Calculated properties

r²SCAN gives Hf3TaC4 [Pmmm] a lowest zone-center optical phonon frequency (negative if imaginary) of 107.3 cm⁻¹, a mean coefficient of linear thermal expansion at T = 300 K of 5.574 ppm/°C, a Gruneisen gamma at 300 K of 1.786, a heat capacity Cp at 300 K of 151.52 J/(mol K) and an entropy at 298.15 K of 160.08 J/(mol K).
r2SCAN, quasi-harmonic to first order, at constant pressure, with the electrons' part, if any gives W2Re2Al3 [I4/mmm] a heat capacity at constant pressure at 300 K (r2SCAN) of 160.3 J/(mol K).
r²SCAN predicts that NiSn6Y2 [Cmmm, orthorhombic] has a distance to the convex hull of 0.0 meV per atom, an E_coh of 4.10 eV per atom, a density of states at the Fermi energy of 0.32 per eV per atom, a bare electronic specific heat coefficient γ of 6.84 mJ/(mol K²), a crystal density of 7.23 g/cm³ and a SOC-corrected formation energy of -0.489 eV per atom.
r²SCAN gives P5Sr [Pnma, orthorhombic] a distance to the convex hull of 104 meV per atom, an E_coh of 3.56 eV per atom, a density of states at the Fermi energy of 0.08 per eV per atom, a bare electronic specific heat coefficient γ of 1.08 mJ/(mol K²) and a crystal density of 3.10 g/cm³.
r²SCAN gives Cr3Rh3Ir2 [Immm] a distance to the convex hull of 46 meV per atom, an E_coh of 5.28 eV per atom, a density of states at the Fermi energy of 0.81 per eV per atom, a bare electronic specific heat coefficient γ of 15.20 mJ/(mol K²), a crystal density of 12.86 g/cm³ and a SOC-corrected formation energy of -0.160 eV per atom.
r²SCAN predicts that F5InSr [C2/c, monoclinic] has a vibrational entropy at 50 K of 11.9 J/(mol K), a vibrational entropy at 100 K of 45.5 J/(mol K), a vibrational entropy at 200 K of 118.3 J/(mol K), a vibrational entropy at 298 K of 175.0 J/(mol K), a vibrational entropy at 600 K of 288.4 J/(mol K) and a vibrational entropy at 1000 K of 375.2 J/(mol K).
r²SCAN predicts that F6NaRhTl2 [Fm-3m, cubic] has a vibrational entropy at 50 K of 62 J/(mol K), a vibrational entropy at 100 K of 139 J/(mol K), a vibrational entropy at 200 K of 257 J/(mol K), a vibrational entropy at 298 K of 341 J/(mol K), a vibrational entropy at 600 K of 504 J/(mol K) and a vibrational entropy at 1000 K of 628 J/(mol K).
r²SCAN predicts that Tc2O3F3 [R-3] has a distance to the convex hull of 0.0 meV per atom, an E_coh of 4.95 eV per atom, a density of states at the Fermi energy of 0.35 per eV per atom, a bare electronic specific heat coefficient γ of 6.64 mJ/(mol K²) and a crystal density of 4.58 g/cm³.
r²SCAN predicts that C2CrMnSc [C2/m, monoclinic] has a distance to the convex hull of 104 meV per atom, an E_coh of 5.42 eV per atom, a density of states at the Fermi energy of 0.31 per eV per atom, a bare electronic specific heat coefficient γ of 3.70 mJ/(mol K²) and a crystal density of 5.16 g/cm³.
r2SCAN+rVV10, harmonic gives S5Y4 [I4/m, tetragonal] an upper edge divided by lower edge of the lowest-frequency gap in the r2SCAN phonon spectrum (set to 1 without a gap) of 1.27, a r2SCAN-calculated energy of zero-point motion of 37.6 meV per atom and a r2SCAN vibrational entropy at 298 K of 261.9 J/(mol K).
PBEsol+DMFT predicts that InPtTi6 [Pm-3, cubic] has a Sommerfeld constant of 28.824 mJ/(mol K²).
r²SCAN gives MgTiPdAu [F-43m] a distance to the convex hull of 54 meV per atom, an E_coh of 4.03 eV per atom, a density of states at the Fermi energy of 0.76 per eV per atom, a bare electronic specific heat coefficient γ of 7.16 mJ/(mol K²), a crystal density of 9.52 g/cm³ and a SOC-corrected formation energy of -0.569 eV per atom.